Computed values

Compound & Space group & Theory & Result \\
\hline
cadmium selenite (CdSeO3) & R3c & r2SCAN meta-GGA & unit cell volume (hexagonal axes, Z = 6) 416.4 Å³; volume per atom 13.88 Å³ \\
La6P2SBr3 & C2/m & r²SCAN+rVV10 & cell volume (24 atoms) 671.5 Å³ \\
KZnBe3F9 & P-6c2 & r2SCAN meta-GGA & unit-cell volume (28 atoms) 359.8 Å³ \\
SiTe & Cmc21 & HSE06+D3 & unit cell volume 231.2 Å³; number of formula units Z 4 \\
Hf3TaC4 & P4/mmm & PET-MAD-S 1.6 (machine-learned potential) & unit cell volume (8 atoms) 96.68 Å³ \\
BaLaCuS3 & P21/m & GGA-PBEsol & cell volume 303.7 Å³; number of atoms in the cell 12; volume per atom 25.31 Å³ \\
HfZrAg & I4mm & r2SCAN meta-GGA & unit cell volume 124.9 Å³; number of atoms in the cell 6 \\
titanium (Ti) & Im-3m & WC & cell volume 32.95 Å³; number of atoms in the cell 2; volume per atom 16.47 Å³ \\